First-principles data

When WV2CrN4 (P-3m1) is calculated with SevenNet-0 (machine-learned potential), the volume of the unit cell is 73.15 Å³ and the number of formula units Z is 1.
We ran DFT-HSE06 on tetragonal Mg4Mn4SnSi2Ge (I4mm) and found that its volume of the unit cell is 462.2 Å³ and its number of formula units Z is 2.